Within r²SCAN+rVV10, Ibam Ba2ZnBi2(010) on P63mc CdS(11-20) is found to have an interfacial work of separation of 0.90 J/m^2, a shortest interfacial contact distance of 2.95 Å and an interfacial dipole shift of -2.41 eV.

Within r²SCAN+rVV10, P-3m1 SrMg2As2(0001) on Fm-3m BaO(100) is found to have an interfacial work of separation of 1.05 J/m^2, a shortest interfacial contact distance of 1.97 Å and an interfacial dipole shift of 2.32 eV.

Ba₂Nb₅O₉ (001)/GaGeTe (0001) was studied in r²SCAN+rVV10 (remark: this method failed a lab check: work of separation), where its interfacial work of separation equals 0.638 J/m^2.

Within r²SCAN+rVV10, SrF₂ (111)/InPS₄ (100) is found to have an interfacial work of separation of 0.180 J/m^2, a shortest interfacial contact distance of 2.99 Å and an interfacial dipole shift of 0.0292 eV.

Li₂Se (111)/Ge (111) was studied in r²SCAN+rVV10, where its interfacial work of separation equals 0.583 J/m^2, its shortest interfacial contact distance equals 2.98 Å and its interfacial dipole shift equals -1.18 eV.

BaO (100)/BaF₂ (111) was studied in r²SCAN+rVV10, where its interfacial work of separation equals 0.481 J/m^2, its shortest interfacial contact distance equals 2.69 Å and its interfacial dipole shift equals -0.472 eV.

Within r²SCAN+rVV10, InBi (001)/Ba₄As₂O (101) (remark: this method failed a lab check: work of separation) is found to have an interfacial work of separation of 0.70 J/m^2.

Within r²SCAN+rVV10, Rh (111)/LaOS (110) (remark: this method failed a lab check: work of separation) is found to have an interfacial work of separation of 1.52 J/m^2.

Within r²SCAN+rVV10, K₂Te (111)/ε-GaSe (0001) is found to have an interfacial work of separation of 0.183 J/m^2, a shortest interfacial contact distance of 3.32 Å and an interfacial dipole shift of -0.558 eV.

Al (111) on SnO (001) was studied in r²SCAN+rVV10 (remark: this method failed its lab check), where its interfacial work of separation equals 0.55 J/m^2, its adhesion work (no more than twice the surface energy of the metal) equals 0.55 J/m^2 and its contact angle θ equals 118 deg.

Within r²SCAN+rVV10, orthorhombic SrZrO₃ (001)/InGaP₂ (100) [zincblende (110)] is found to have an interfacial work of separation of 1.28 J/m^2, a shortest interfacial contact distance of 1.89 Å and an interfacial dipole shift of -1.32 eV.

Within r²SCAN+rVV10, ScAs (100)/ScS (100) is found to have an interfacial work of separation of 0.784 J/m^2, a shortest interfacial contact distance of 2.91 Å and a contact potential of 1.52 eV.

HfSi₂ (010)/rhombohedral Al₂O₃ (112̄3) was studied in r²SCAN+rVV10 (remark: this method failed a lab check: work of separation), where its interfacial work of separation equals 2.12 J/m^2.

Within r²SCAN+rVV10, MgF₂ (110)/Si (110) is found to have an interfacial work of separation of 0.832 J/m^2, a shortest interfacial contact distance of 1.79 Å and an interfacial dipole shift of -0.433 eV.

Within r²SCAN+rVV10, P63/mmc Sm(0001) on Pm-3m YPt3(111) is found to have an interfacial work of separation of 3.49 J/m^2, a shortest interfacial contact distance of 2.67 Å and a contact potential of -1.12 eV.

Within r²SCAN+rVV10, NaCl (100)/AlSb (100) is found to have an interfacial work of separation of 0.244 J/m^2, a shortest interfacial contact distance of 2.46 Å and an interfacial dipole shift of -2.11 eV.

Ag (110)/CaCrO₄ (101), coincidence cell 4 was studied in r²SCAN+rVV10 (remark: this method failed a lab check: work of separation), where its interfacial work of separation equals 0.657 J/m^2.

Within r²SCAN+rVV10, NdHg (110)/AlB2-type YSi₂ (101̄0) is found to have an interfacial work of separation of 1.93 J/m^2, a shortest interfacial contact distance of 2.63 Å and a contact potential of -1.06 eV.

Within r²SCAN+rVV10, WSi₂ (001)/ZrN (100), coincidence cell 2 is found to have an interfacial work of separation of 2.22 J/m^2, a shortest interfacial contact distance of 2.63 Å and a contact potential of 2.46 eV.

InGaN₂ (010) [wurtzite (10-10)]/Si₂N₂O (110) was studied in r²SCAN+rVV10, where its interfacial work of separation equals 2.09 J/m^2, its shortest interfacial contact distance equals 1.80 Å and its interfacial dipole shift equals -0.72 eV.

In (110)/YMg (100) was studied in r²SCAN+rVV10, where its interfacial work of separation equals 2.25 J/m^2, its shortest interfacial contact distance equals 3.07 Å and its contact potential equals 1.06 eV.

CdTe (110)/LaInO₃ (100) was studied in r²SCAN+rVV10, where its interfacial work of separation equals 0.55 J/m^2, its shortest interfacial contact distance equals 2.17 Å and its interfacial dipole shift equals 0.60 eV.

ZrSi₂ (001)/BiCuS₂ (100) was studied in r²SCAN+rVV10 (remark: this method failed a lab check: work of separation), where its interfacial work of separation equals 1.29 J/m^2.

Ti₅Si₃ (0001)/GeSb₂Te₄ (0001) was studied in r²SCAN+rVV10 (remark: this method failed a lab check: work of separation), where its interfacial work of separation equals 2.08 J/m^2.

Within r²SCAN+rVV10, YGa₂ (112̄0)/bcc W (110) is found to have an interfacial work of separation of 3.56 J/m^2, a shortest interfacial contact distance of 2.54 Å and a contact potential of -0.684 eV.

BaMg₂Sb₂ (0001)/WS₂ (0001) was studied in r²SCAN+rVV10, where its interfacial work of separation equals 0.37 J/m^2, its shortest interfacial contact distance equals 2.82 Å and its interfacial dipole shift equals 0.00 eV.

Within r²SCAN+rVV10, PdHg (110)/BaSnF₆ (112̄0) (remark: this method failed a lab check: work of separation) is found to have an interfacial work of separation of 0.381 J/m^2.

SrTiO₃ (100)/PbI₂ (0001) [4H polytype] was studied in r²SCAN+rVV10, where its interfacial work of separation equals 0.269 J/m^2, its shortest interfacial contact distance equals 3.48 Å and its interfacial dipole shift equals -0.236 eV.

Within r²SCAN+rVV10, W (110) on Hf-terminated SrHfO₃ (010) (remark: this method failed a lab check: a work of adhesion's change between two substrates) is found to have an interfacial work of separation of 1.81 J/m^2, an adhesion work (no more than twice the surface energy of the metal) of 1.81 J/m^2 and a contact angle θ of 122 deg.

R-3m KNdTe2(10-11) on I-42m Cu2CdGeTe4(110) was studied in r²SCAN+rVV10, where its interfacial work of separation equals 0.54 J/m^2, its shortest interfacial contact distance equals 2.49 Å and its interfacial dipole shift equals -0.89 eV.

ZnGeN₂ (010)/CuBSe₂ (101) was studied in r²SCAN+rVV10, where its interfacial work of separation equals 1.19 J/m^2, its shortest interfacial contact distance equals 1.96 Å and its interfacial dipole shift equals -0.03 eV.

Within r²SCAN+rVV10, I41/a SrAu2O4(110) on P6322 BaAl2O4(0001), fit 2 is found to have an interfacial work of separation of 1.88 J/m^2, a shortest interfacial contact distance of 1.77 Å and an interfacial dipole shift of 0.843 eV.